Calculated properties

1. (001) monoclinic ThK2S3 surface (C2/m): r²SCAN+rVV10 surface formation energy 0.6 J/m^2